Computed values

Calculations on ScLiRb2F6 in Fm-3m with PBE yield a density of 3.68 g/cm³, an energy above competing phases of 3 meV/atom and a cohesive energy of 4.74 eV/atom.

With PBEsol, we obtain for α-Ta a bulk modulus of 211 GPa. When it is measured, the bulk modulus is 196 GPa (bcc).

Calculations on LuAlO3 in Pnma with r²SCAN+rVV10 yield a volume of 10 Å³/atom.

Calculations on ZrNI in P2_1/c with r²SCAN+D3 yield a density of 5.26 g/cm³ and an energy above competing phases of -127 meV/atom. In the lab, ZrNI (FeOCl type, Pmmn) shows a density of 5.31 g/cm³ (X-ray density, X-ray powder diffraction).